Calculated properties

AK13 run on Al4GaP4As [Imm2] finished: conduction-band effective mass = 0.41 m₀
r2SCAN run on B4PAsSb2 [R3m] finished: conduction-band effective mass = 0.33 m₀
r2SCAN run on BaZn(CN2)2 [Pbca] finished: conduction-band effective mass = 1.10 m₀
LDA run on BaPb3Se4 [Cmmm] (remark: doubtful) finished: conduction-band effective mass = 0.14 m₀
r2SCAN run on MgZn4S4Se [Imm2] finished: conduction-band effective mass = 0.20 m₀
r2SCAN run on NaAuP2 [C2/c] finished: conduction-band effective mass = 0.37 m₀
r2SCAN run on KCd2Zn2P3 [R-3m] finished: conduction-band effective mass = 0.13 m₀
r2SCAN+rVV10 run on LaAtBr2 [P21/m] finished: conduction-band effective mass = 26.00 m₀
r2SCAN run on ordered Ga0.25Al0.75N [C2/m] finished: conduction-band effective mass = 0.40 m₀
r2SCAN+rVV10 run on Rb2PuBr2Cl4 [C2/m] finished: conduction-band effective mass = 21.00 m₀
r2SCAN+rVV10 run on Pb2CdBr6 [P-31m] finished: conduction-band effective mass = 0.50 m₀
r2SCAN+rVV10 run on RbKNa2S2 [P4mm] finished: conduction-band effective mass = 0.32 m₀
mBJ run on ordered Si0.5Ge0.5O2 [Cmmm] finished: conduction-band effective mass = 0.40 m₀
r2SCAN+rVV10 run on SnSbS2Br [P21/m] finished: conduction-band effective mass = 0.34 m₀
MS0 run on NaSr2LaSe4 [P2/m] finished: conduction-band effective mass = 0.51 m₀
r2SCAN+rVV10 run on Cs2Rb5O2Br3 [I4/mmm] finished: conduction-band effective mass = 0.39 m₀
r2SCAN+U run on LiFeF5 [C2/c] finished: conduction-band effective mass = 6.10 m₀
GLLB-SC run on epsilon-indium monoselenide [P-6m2], nanosheet, 1-layer-thick film finished: conduction-band effective mass = 0.20 m₀
r2SCAN+rVV10 run on K2Pa2Te5 [Cmce] finished: conduction-band effective mass = 1.60 m₀
PBEsol run on Cu2ZnSiS2Se2 [Fmm2], 8 GPa finished: conduction-band effective mass = 0.18 m₀
LDA run on CsRbCa2H6 [Fm-3m] finished: conduction-band effective mass = 0.44 m₀
r2SCAN+D4 run on Fr2AsOF5 [I4mm], -0.8% axial strain in the [110] direction finished: conduction-band effective mass = 0.66 m₀
r2SCAN+rVV10 run on C14H20N2O [P-1] finished: conduction-band effective mass = 4.00 m₀
rVV10 run on Sn4F4I3Br [Cm] finished: conduction-band effective mass = 0.43 m₀